Simulation summary

compound & space group & functional & conventional cell volume [Å³] & number of atoms in the cell \\
\hline
Ba5P4 & Cmce & r2SCAN & 1184 & 36 \\